Calculated properties

Ti₃PdPt₂Sn₃ (space group P3m1, trigonal)
functional: r²SCAN
unit-cell volume (9 atoms): 177.2 Å³

ScZr₂NbC₄ (space group Cmmm, orthorhombic)
functional: PET-OMAD-S (machine-learned potential)
unit-cell volume (Z = 2): 194.1 Å³

NaCuPtO₄ (space group C2/m, monoclinic)
functional: r2SCAN+U
unit-cell volume (Z = 4): 339.1 Å³

Nb4CoP (space group P4/mcc)
functional: GGA-PBEsol
unit-cell volume (12 atoms): 182.6 Å³

ZrSnTe₄ (space group Cmc2₁, orthorhombic)
functional: r2SCAN+rVV10
unit-cell volume (Z = 4): 767.8 Å³

TaWB₂ (space group C2, monoclinic)
functional: r2SCAN+SOC
unit-cell volume: 85.96 Å³
number of atoms in the cell: 8

Ba₄Hg₂BiAsSb₂ (space group Pm, monoclinic)
functional: GGA-PBEsol
unit-cell volume (10 atoms): 351.3 Å³

Hf₃PtZn₂ (space group P3̄m1, trigonal)
functional: SOGGA11
unit-cell volume: 112.6 Å³
number of formula units Z: 1